First-principles data

Mn2CoSi (I4/mmm) | DFT-r2SCAN | mean Bader basin volume (Mn): 10.8 Å³ | mean Bader basin volume (Co): 11.3 Å³ | mean Bader basin volume (Si): 12.8 Å³
Y3Zr3IrTe2 (P-62m) | DFT-r2SCAN | mean Bader basin volume (Y): 17.6 Å³ | mean Bader basin volume (Zr): 21.0 Å³ | mean Bader basin volume (Ir): 32.9 Å³ | mean Bader basin volume (Te): 35.8 Å³
KVF4 (Pna21) | r2SCAN+U | mean Bader basin volume (K): 19.1 Å³ | mean Bader basin volume (V): 7.8 Å³ | mean Bader basin volume (F): 15.1 Å³
Ho2O3 (Ia-3) | DFT-r2SCAN | mean Bader basin volume (Ho): 13.5 Å³ | mean Bader basin volume (O): 15.3 Å³
ordered Cs2Sn0.5Si0.5Se3 (Cm) | r2SCAN+rVV10 | mean Bader basin volume (Cs): 40.3 Å³ | mean Bader basin volume (Sn): 21.5 Å³ | mean Bader basin volume (Si): 8.9 Å³ | mean Bader basin volume (Se): 43.3 Å³
Mn3Sb2O4Br4 (Cmce) | r2SCAN+U+rVV10 | mean Bader basin volume (Mn): 12.4 Å³ | mean Bader basin volume (Sb): 23.2 Å³ | mean Bader basin volume (O): 15.1 Å³ | mean Bader basin volume (Br): 37.8 Å³
BiTiRuO6 (P312) | DFT-r2SCAN | mean Bader basin volume (Bi): 17.5 Å³ | mean Bader basin volume (Ti): 6.8 Å³ | mean Bader basin volume (Ru): 9.9 Å³ | mean Bader basin volume (O): 13.3 Å³
VMn2Zn (P4/mmm) | DFT-r2SCAN | mean Bader basin volume (V): 12.2 Å³ | mean Bader basin volume (Mn): 14.3 Å³ | mean Bader basin volume (Zn): 15.4 Å³
Cu3WO6 (Pa-3) | r2SCAN+U | mean Bader basin volume (Cu): 10.6 Å³ | mean Bader basin volume (W): 8.8 Å³ | mean Bader basin volume (O): 12.4 Å³
C11H7N (P21) | r2SCAN+rVV10 | mean Bader basin volume (C): 10.5 Å³ | mean Bader basin volume (H): 6.3 Å³ | mean Bader basin volume (N): 23.7 Å³
K3ErSi3O8(OH)2 (Pnma) | DFT-r2SCAN | mean Bader basin volume (K): 20.0 Å³ | mean Bader basin volume (Er): 12.8 Å³ | mean Bader basin volume (H): 1.4 Å³ | mean Bader basin volume (Si): 2.8 Å³ | mean Bader basin volume (O): 17.4 Å³
CaCu10Ag (Pmmm) | DFT-r2SCAN | mean Bader basin volume (Ca): 13.0 Å³ | mean Bader basin volume (Cu): 13.7 Å³ | mean Bader basin volume (Ag): 18.7 Å³
Ba6Au2O (P21/c) | DFT-r2SCAN | mean Bader basin volume (Ba): 38.6 Å³ | mean Bader basin volume (Au): 49.8 Å³ | mean Bader basin volume (O): 17.6 Å³
LaRh6GeSi3 (P-6m2) | DFT-r2SCAN | mean Bader basin volume (La): 19.0 Å³ | mean Bader basin volume (Rh): 16.6 Å³ | mean Bader basin volume (Ge): 11.4 Å³ | mean Bader basin volume (Si): 11.8 Å³
MnPt3 (I4/mmm) | DFT-r2SCAN | mean Bader basin volume (Mn): 9.6 Å³ | mean Bader basin volume (Pt): 16.8 Å³
ordered SnTe0.5Se0.5 (Pmc21) | r2SCAN+rVV10 | mean Bader basin volume (Sn): 25.7 Å³ | mean Bader basin volume (Te): 36.3 Å³ | mean Bader basin volume (Se): 31.7 Å³
Au2InTe (P4/mmm) | DFT-r2SCAN | mean Bader basin volume (Au): 24.8 Å³ | mean Bader basin volume (In): 19.8 Å³ | mean Bader basin volume (Te): 24.8 Å³
MgAu5Ge (P4/mmm) | DFT-r2SCAN | mean Bader basin volume (Mg): 5.6 Å³ | mean Bader basin volume (Au): 21.6 Å³ | mean Bader basin volume (Ge): 13.8 Å³
Ca2Ni3IrAs4 (P-4m2) | DFT-r2SCAN | mean Bader basin volume (Ca): 12.9 Å³ | mean Bader basin volume (Ni): 13.5 Å³ | mean Bader basin volume (Ir): 21.6 Å³ | mean Bader basin volume (As): 19.4 Å³
Na2AgNiBr6 (P1) | r2SCAN+U+rVV10 | mean Bader basin volume (Na): 9.7 Å³ | mean Bader basin volume (Ag): 18.2 Å³ | mean Bader basin volume (Ni): 11.3 Å³ | mean Bader basin volume (Br): 35.0 Å³
La3Pd7Ga4 (C2/m) | DFT-r2SCAN | mean Bader basin volume (La): 20.8 Å³ | mean Bader basin volume (Pd): 20.4 Å³ | mean Bader basin volume (Ga): 16.0 Å³
YMg4Rh (Pmma) | DFT-r2SCAN | mean Bader basin volume (Y): 21.6 Å³ | mean Bader basin volume (Mg): 14.2 Å³ | mean Bader basin volume (Rh): 53.9 Å³
LiTa2H6 (C2/m) | DFT-r2SCAN | mean Bader basin volume (Li): 3.4 Å³ | mean Bader basin volume (Ta): 13.7 Å³ | mean Bader basin volume (H): 6.3 Å³
Ba8AgZn2 (C2/m) | DFT-r2SCAN | mean Bader basin volume (Ba): 41.9 Å³ | mean Bader basin volume (Ag): 56.2 Å³ | mean Bader basin volume (Zn): 51.3 Å³
La2CoGeO6 (R-3) | r2SCAN+U | mean Bader basin volume (La): 17.4 Å³ | mean Bader basin volume (Co): 8.5 Å³ | mean Bader basin volume (Ge): 5.9 Å³ | mean Bader basin volume (O): 11.7 Å³
Zr2AgSn (P4/mmm) | DFT-r2SCAN | mean Bader basin volume (Zr): 17.4 Å³ | mean Bader basin volume (Ag): 22.5 Å³ | mean Bader basin volume (Sn): 26.6 Å³
Mg3Ag4Ga4 (C2/m) | DFT-r2SCAN | mean Bader basin volume (Mg): 6.5 Å³ | mean Bader basin volume (Ag): 22.5 Å³ | mean Bader basin volume (Ga): 21.6 Å³
Sc3Mg8 (R-3m) | DFT-r2SCAN | mean Bader basin volume (Sc): 22.2 Å³ | mean Bader basin volume (Mg): 21.9 Å³
CoNi4Al5 (P4/mmm) | DFT-r2SCAN | mean Bader basin volume (Co): 18.2 Å³ | mean Bader basin volume (Ni): 17.6 Å³ | mean Bader basin volume (Al): 5.6 Å³
Mn3Pd12Sn (P4/mmm) | DFT-r2SCAN | mean Bader basin volume (Mn): 10.9 Å³ | mean Bader basin volume (Pd): 16.2 Å³ | mean Bader basin volume (Sn): 15.2 Å³
NiPt2 (Immm) | DFT-r2SCAN | mean Bader basin volume (Ni): 10.0 Å³ | mean Bader basin volume (Pt): 15.9 Å³
LiAlPo2 (I-42d) | r2SCAN+rVV10 | mean Bader basin volume (Li): 4.2 Å³ | mean Bader basin volume (Al): 10.6 Å³ | mean Bader basin volume (Po): 57.7 Å³